We ran DFT (PBEsol) on Ta$_{3}$W$_{2}$Mo [P4/mmm, no. 123] and found that its cell volume V is 98.40 Å³ and its number of atoms in the cell is 6.
We ran r2SCAN+rVV10 on In$_{2}$SnTe$_{2}$Se$_{2}$ [P$\bar{3}$m1, no. 164] and found that its conventional cell volume is 234.7 Å³ and its number of atoms in the cell is 7.